Calculated properties

- beta-Ga2O3 (space group C2/m), N on O's site next to Si on Ga's site: HSE net spin moment (charge +2) 0 μB, net spin moment (charge +1) 1 μB, net spin moment (charge 0) 0 μB
- CuAu-I ordered InGaAs2, missing As atom neighboring Zn incorporated on the Ga sublattice (VAs–ZnGa), ordered mixed crystal: HSE net spin moment (charge +2) 0 μB, net spin moment (charge 0) 0 μB
- aluminium nitride, Ge incorporated on the Al sublattice neighboring Ca incorporated on the Al sublattice (GeAl–CaAl): HSE net spin moment (charge +2) 2 μB, net spin moment (charge +1) 1 μB, net spin moment (charge 0) 0 μB, net spin moment (charge -2) 0 μB
- cubic boron nitride, missing N atom neighboring C incorporated on the B sublattice (VN–CB): HSE (remark: C_B–v_N can rearrange into a lower defect) net spin moment (charge +2) 0 μB, net spin moment (charge +1) 1 μB, net spin moment (charge 0) 0 μB